DFT results

Formula; Space group; Case; Method; Remark; Result
C12H9Br2NO2S; P-1; -; r2SCAN+rVV10; -; average volume per atom 11.6 Å3/atom
CdZnSn2As4; I-4; -; HSE06 hybrid DFT; -; computed VBM–CBM gap 0.51 eV
KUCl6; C2; -; r2SCAN+U; -; saturation magnetization 0.040 T
α-YSF; P4/nmm; F vacancy; r2SCAN with HSE06 band edges; -; "(+/0) charge transition level above the VBM 2.26 eV; (+/0) charge transition level below the CBM 0.02 eV"
NbAg3Zn2; P4/mmm; on the lattice of NbPd3Zn2; r2SCAN meta-GGA; -; near-Fermi-level density of states (DOS, window half-width ≈ 0.2 eV) 0.451 states/eV per atom
Th2Co; C2/m; -; r2SCAN meta-GGA; -; "width of the hyperbolic region 0.00 eV; average interband dielectric loss factor ε″ over the 800–2500 nm band 66"
In3AsS3; Cm; hole carriers; HSE06 + spin-orbit coupling; -; "thermopower S with 1e+18 carriers/cm³ at 300 K 572 μV/K; thermopower S with 1e+19 carriers/cm³ at 300 K 375 μV/K; thermopower S with 1e+20 carriers/cm³ at 300 K 184 μV/K; thermopower S with 1e+21 carriers/cm³ at 300 K 30 μV/K"
BeICl; C2/m; -; r2SCAN+rVV10; -; electron band mass 0.95 m_e
In3AsP2; Cc; -; G0W0@r2SCAN; -; "G₀W₀ onset energy for fast impact ionization by hot electrons 5.72 eV; computed Eg (G0W0, as used in the ionization rates) 0.99 eV; G0W0 onset energy for rapid impact ionization by hot holes 4.3 eV; hot-electron lifetime 15 eV above the conduction band edge (G0W0) 0.49 fs"
C49 hafnium digermanide; -; -; PBEsol + spin-orbit coupling; -; "TCR at 300 K 0.36 % per K; 77 K resistivity 4.8 uOhm cm; resistivity of a 8 nm nanowire along the most favorable of the three axes at 300 K 48 uOhm cm; current-weighted electron mean free path at 300 K 8.8 nm; Drude relaxation time at 300 K 14 fs; κel at 300 K from the Wiedemann–Franz relation 24 W/mK"
YSbS3; P2_1/m; zirconium dopant on an yttrium site (Zr_Y), under the most favorable growth conditions for the defect; r2SCAN+rVV10 with HSE06 band edges; -; "charge-state +1 formation energy (EF at the VB maximum) -0.10 eV; charge-state 0 formation energy (EF at the VB maximum) 1.26 eV; charge-state -1 formation energy (EF at the VB maximum) 2.71 eV"
Zr3NO; R-3; -; MS-B86bl; doubtful: it includes the strain energy of another functional's geometry; formation enthalpy -1.73 eV/atom
Li4Mn(O2)3; R3c; -; PBE0; -; "site magnetic moment (max.) 4.18 Bohr magnetons; saturation magnetization 0.00 T; FM stabilisation energy against the most favourable competing order -20 meV per magnetic atom"
Co5Pd; P-3m1; -; HISS; -; computed VBM–CBM gap 0.00 eV
MgRh6Ga5; Immm; -; r2SCAN meta-GGA; -; "Vzz at the Mg nucleus 0.09 ×10²¹ V/m²; EFG asymmetry parameter η at the Mg site 0.94; magnitude of the Mg quadrupole coupling constant 0.437 MHz; position of the highest-frequency peak in the magnesium NQR spectrum 0.117 MHz"
Sc4GaC2Bi; P-6m2; -; r2SCAN meta-GGA; -; density of states at the Fermi level 0.25 per eV per atom
Ir2Ni4In2C; P4/mmm; -; DFT-LDA; -; near-Fermi-level density of states (DOS, window half-width ≈ 0.2 eV) 0.403 states/eV per atom
Fe2C2N3H3F5; C2/c; -; r2SCAN+U and HSE06; -; "strongest IR peak position 3422 1/cm; intensity of the strongest infrared line 1229 km/mol; IR intensity summed over all modes 4454 km/mol; highest LO frequency of the IR-active modes 3442 1/cm"
BaTiO3(100) [Amm2]/As2Te3(100) [C2/m] interface; -; -; r2SCAN+rVV10 with HSE06 band edges; -; "Ev(BaTiO3) - Ev(As2Te3) -2.14 eV; Ec(BaTiO3) - Ec(As2Te3) 0.710 eV"
ScZrPTe; R3m; -; r2SCAN meta-GGA; -; formation enthalpy -1.43 eV/atom
K3Zn2FeF9; C2/m; -; r2SCAN+U; -; "formation energy relative to the convex hull 2 meV per atom; crystallographic density Dx 3.90 g cm⁻³"
Cs4ZnAs2; R-3m; -; DFT-LDA; -; B0 17 GPa
a-O0.5714In0.1429Ga0.1429Zn0.1429; -; Ni_Ga defect; HSE06 hybrid DFT; "this method missed its lab check; a learned potential made the glass"; σ of the vertical level E − EV over sites, q = -1 → 0 0.23 eV
MnFe2MgN; P4/mmm; +2% biaxial strain in the (001) plane, other dimensions held; WC; -; net magnetic moment μ 0.86 μB per atom
Mg2HgSe3; Cc; hole carriers; HSE06 + spin-orbit coupling; -; "thermopower S with 1e+18 carriers/cm³ at 300 K 552 μV/K; thermopower S with 1e+19 carriers/cm³ at 300 K 357 μV/K; thermopower S with 1e+20 carriers/cm³ at 300 K 186 μV/K; thermopower S with 1e+21 carriers/cm³ at 300 K 60 μV/K"
Sr2PaScBi4; P2/m; -; HSE06 hybrid DFT; -; "computed minimum direct band gap 0.43 eV; computed band gap in the presence of spin-orbit coupling 0.00 eV"
Hf2Ga; I4/mcm; -; r2SCAN meta-GGA; metallic, and in good metals electrons carry most of the heat; "κel at 300 K from the Wiedemann–Franz relation 20 W/mK; bulk/shear modulus ratio 1.76; longitudinal wave speed cL 4.27 km/s; shear-wave speed cs 2.43 km/s; Debye-averaged speed of sound 2.70 km/s; Debye temp. 298 K; minimum lattice contribution to the thermal conductivity 0.70 W/mK"
KCoTiSe3; P2_1/m; -; r2SCAN meta-GGA; -; "Se 4p PDOS per atom integrated over occupied states 4.8; band center ε_4p − E_VBM of occupied Se states -3.29 eV"
Sr2Ag; C2/m; -; r2SCAN meta-GGA; -; average volume per atom 40.6 Å3/atom
Tl3TaSe3S; R3m; -; r2SCAN+rVV10; -; electron band mass 0.85 m_e
cubic scandium sesquioxide; Ia-3; zirconium dopant on a scandium site (Zr_Sc), site 8a: 0 0 0; r2SCAN with HSE06 band edges; -; "(+/0) charge transition level above the VBM 4.91 eV; (+/0) charge transition level below the CBM 0.78 eV"
LiCNS; Pnma; neutral lithium vacancy (V_Li), 32-atom simulation cell; r2SCAN meta-GGA; -; "average outward displacement of the defect's nearest neighbors 0.238 Å; displacement d_max of the most displaced host atom 0.275 Å"